Calculated properties

| Formula | Symmetry | System | Functional | Remark | Work function φ [eV] | lab value |
|---|---|---|---|---|---|---|
| (1 0 0)-oriented V3Mo4 surface | I4/mmm | t_film = 7.6 Å | r²SCAN | - | 3.89 | - |
| (1 1 0)-oriented L12 trinickel silicide surface | - | terminated by half a layer of NiSi, with 2 Ni beneath | r²SCAN | - | 4.78 | - |
| (01-12)-oriented 9R copper surface | - | Cu-terminated, with Cu and Cu beneath | r²SCAN | - | 4.59 | Cu (Fm-3m): work function = 4.5 eV (approximate value) |
| (10-12)-oriented Ti5Ga4 surface | P6_3/mcm | - | r²SCAN | - | 4.00 | - |
| (0 0 1)-oriented alpha-moly disilicide surface | - | Si-terminated, with Mo beneath | r²SCAN | - | 4.58 | MoSi2 (I4/mmm): work function = 4.5 eV (approximate mid-value of reported values) |
| CaAgAu2Ga2 | P-3m1 | (0001) surface, ending in half a plane of Ag over AuGa | r²SCAN | - | 4.23 | - |
| (1 1 0)-oriented half-Heusler NiZnSb surface | - | spin polarization neglected | r²SCAN | - | 4.69 | - |
| (10-11)-oriented YZrAs2 surface | R-3m | Y-terminated, with As beneath | r²SCAN | - | 2.77 | - |
| (1 0 1)-oriented TiTa3Si2 surface | F222 | - | r²SCAN | - | 4.44 | - |
| (1 0 0)-oriented CaMg2Cu2 surface | I4/mmm | t_film = 4.2 Å | HSE | doubtful | 3.34 | - |
| (1 0 0)-oriented dicalcium cuprate surface | Immm | t_film = 8.1 Å | HSE | - | 3.42 | - |
| (0 1 0)-oriented GdGa surface | Cmcm | - | r²SCAN | - | 2.83 | - |
| Cu2HgSnTe3S | Cm | (110) surface, ending in Te over Cu | r2SCAN+rVV10 | - | 5.46 | - |
| (0 0 1)-oriented LaAu2Si2 surface | I4/mmm | terminated by 2 Au, with Si beneath | r²SCAN | - | 4.20 | - |
| (1 0 0)-oriented B2 AuZn surface | - | terminated by half a layer of Zn, with Au beneath | r²SCAN | - | 4.21 | - |
| Sr2CoO4 | I4/mmm | (101) surface, ending in half a plane of O over CoO | r²SCAN | - | 5.88 | - |
| (4 0 -1)-oriented Ti6CSe2 surface | C2/m | - | r²SCAN | - | 3.87 | - |
| (1 0 0)-oriented rock-salt tin monoarsenide surface | Fm-3m | - | r²SCAN | - | 4.28 | - |
| (0 2 1)-oriented ε-Au3In surface | - | - | GGA-PBEsol | - | 4.81 | - |
| (1 1 0)-oriented MgY2Ag surface | P4/mmm | t_film = 10.4 Å | r2SCAN+SOC | - | 3.58 | - |
| (1 -1 0)-oriented Ag2F5 surface | P-1 | F-terminated, with F and Ag2F2 beneath | r²SCAN | - | 7.88 | - |
| Hf9W4Co | P63/mmc | (10-11) surface, no spin | r²SCAN | - | 3.90 | - |
| MnFe2P3 | Pnma | (010) surface | r²SCAN | - | 4.88 | - |
| BaAgZn | P-6m2 | (0001) surface, ending in AgZn over Ba | r²SCAN | - | 3.81 | - |